First-principles data

* thortveitite-type Sc2Si2O7, point defect Cl_O, site 2c at 0 0 0.5: r2SCAN with HSE06 band edges no. of unpaired electrons for defect charge +1 0.00, no. of unpaired electrons for defect charge 0 1, no. of unpaired electrons for defect charge -1 0.00
* α-PbO (P4/nmm, tetragonal), vanadium-on-lead substitution: r2SCAN+rVV10 with HSE06 band edges (remark: further charges may be stable) no. of unpaired electrons for defect charge +2 1
* Y4Si2O7S3 (I41/amd, tetragonal), point defect Mg_Y, site 16h at 0 0.01 0.34: r2SCAN with HSE06 band edges (remark: further charges may be stable) no. of unpaired electrons for defect charge 0 1, no. of unpaired electrons for defect charge -1 0.00
* BiYSe3 (P21/m, monoclinic), point defect Bi_i: r2SCAN+rVV10 with HSE06 band edges no. of unpaired electrons for defect charge +3 0.00, no. of unpaired electrons for defect charge +2 1, no. of unpaired electrons for defect charge +1 0.00
* ordered Zr0.75Ti0.25O2 (I-42m, tetragonal), point defect Nb_Zr, site 4d at 0 0.5 0.25: r2SCAN with HSE06 band edges (remark: further charges may be stable) no. of unpaired electrons for defect charge +1 0.00, no. of unpaired electrons for defect charge 0 1
* Ti2PbO6 (C2/m, monoclinic), point defect O_i: r2SCAN with HSE06 band edges no. of unpaired electrons for defect charge +4 0.00, no. of unpaired electrons for defect charge +3 1, no. of unpaired electrons for defect charge +2 0.00, no. of unpaired electrons for defect charge +1 1, no. of unpaired electrons for defect charge 0 0.00
* kyanite (Al2SiO5), point defect N_O, site 2i at 0.26 0.5 0.72: r2SCAN with HSE06 band edges no. of unpaired electrons for defect charge +3 0.00, no. of unpaired electrons for defect charge +2 1, no. of unpaired electrons for defect charge +1 0.00, no. of unpaired electrons for defect charge 0 1, no. of unpaired electrons for defect charge -1 0.00
* Zr3O3N2 (Cmcm, orthorhombic), point defect Ni_Zr, site 4c at 0 0.19 0.25: r2SCAN with HSE06 band edges no. of unpaired electrons for defect charge +1 3, no. of unpaired electrons for defect charge 0 2, no. of unpaired electrons for defect charge -1 1, no. of unpaired electrons for defect charge -2 2, no. of unpaired electrons for defect charge -3 1, no. of unpaired electrons for defect charge -4 0.00